Calculated properties

CaFe3O6 in #15 | DFT (r2SCAN) | volumetric mass density 4.28 g cm⁻³ | cohesive energy of the solid 5.24 eV atom⁻¹
ScPt2Zn in #225 | DFT (PBE) | ΔH_f -0.92 eV atom⁻¹
GaSb doped to 10^18.5 cm⁻³ with zinc and grown at 700 °C with the anion chemical potential a fraction 0.85 of the way from the anion-poor to the anion-rich limit | HSE (33% exact exchange) defect energies in mass action | log₁₀ of the free-hole density n_h in cm⁻³ 18.50 | chemical-potential supersaturation -0.967 eV
Sn2Se3S, Ga replacing Sn (next to 6 Se) in a sheet, 1 in 12 | PET-OMat-S (machine-learned potential) | ΔE_sub 0.33 eV
Au5In in #155 | DFT (r2SCAN) | B_0 137 GPa
Re3Os6Pd in #38 | DFT (r2SCAN) | total magnetic moment per atom 0.00 μB/atom
CuIr in #123 | DFT (r2SCAN) | density of states within about 0.2 eV of the Fermi energy 1.488 states/eV per atom | modulus of rigidity (Hill average) 75.95 GPa | VRH Young's modulus 206.9 GPa | single-crystal elastic constant C12 211.6 GPa | single-crystal elastic constant C13 217.7 GPa | single-crystal elastic constant C33 255.7 GPa
In2AlN3 in #119 | PET-OMat-S (machine-learned potential) | volume per atom 14.1 Å3/atom
KCu4S3 in P4/mmm | DFT (r2SCAN) | ΔH_f -0.52 eV atom⁻¹
GdPtHgCd in #216, +0.8% uniaxial strain along [111] | DFT (PBE) | volume per atom 21.9 Å3/atom
NaTa2Nb2O6 in P4/mmm | r²SCAN+rVV10 | solar absorptance of a flat surface 62 % | Q_LSP (−ε′/ε″) at 633 nm 0.00 | reflectance R at λ = 633 nm 35 %
ScAu2 in #139 | DFT (PBEsol) | unit cell dimension a 3.508 Å | unit-cell edge length c 8.693 Å | volumetric mass density 13.62 g cm⁻³ | avg. NN distance r_NN 2.850 Å; vs experiment: a = 3.508, c = 8.725 Å (MoSi2 type)